{"compound": "perovskite PrCrO₃", "method": "DFT-r2SCAN", "Néel temperature excluding 4f moments [K]": 186, "mean-field ordering temperature excluding 4f moments [K]": 260, "θCW without 4f moments [K]": -279, "energy width of the spin-wave spectrum [meV]": 47, "maximum spin-wave velocity [km s⁻¹]": 16}
{"compound": "monoclinic Tb₄Mg₃Co₂", "space_group": "P2/m", "method": "DFT-r2SCAN", "Néel temperature excluding 4f moments [K]": 254, "mean-field ordering temperature excluding 4f moments [K]": 622, "θCW without 4f moments [K]": 595, "energy width of the spin-wave spectrum [meV]": 527, "maximum spin-wave velocity [km s⁻¹]": 18}